First-principles data

crystal  symmetry  case  method  harmonic heat capacity CV at 298 K (r2SCAN) [J/(mol K)]  lab value
orthorhombic Ag₂S  Cmcm, no. 63  -  r²SCAN+rVV10, harmonic, at constant volume  71.4  Ag2S (P21/c): heat capacity = 76.15 J/(mol K) (298 K)
PtSnO4  I41md  -  r²SCAN, harmonic, at constant volume  108.0  -
beta-N₄Si₃  P6₃/m, no. 176  -  r²SCAN, harmonic, at constant volume  91.0  heat capacity = 93.8 J/(mol K) (β)
orthorhombic Ga₂GeO₅  Pnnm, no. 58  -  r²SCAN, harmonic, at constant volume  143.2  -
B1 LaSe  -  -  r²SCAN, harmonic, at constant volume  48.4  heat capacity = 11.757 cal/(mol K) (298 K)
rock-salt NbC  Fm-3m  -  r²SCAN, harmonic, at constant volume  37.0  heat capacity = 37.35 J/(mol K) (NaCl type, ceramic, 293 K)
AgIn2SbTe2  I-4m2  -  r²SCAN, harmonic, at constant volume  145.8  -
BaHg  Pm-3m  -  r²SCAN, harmonic, at constant volume  49.6  -
Sb2OF8  C2/c  -  r²SCAN+rVV10, harmonic, at constant volume  217  -
C54 Si₂Ti  Fddd, no. 70  -  r²SCAN, harmonic, at constant volume  63.9  heat capacity = 65.49 J/(mol K) (298 K)
YCuSb2  P4/nmm  -  r²SCAN, harmonic, at constant volume  96.8  -
orthorhombic Ca₂InN  Cmcm, no. 63  element: In  r²SCAN, harmonic, at constant volume  89.6  -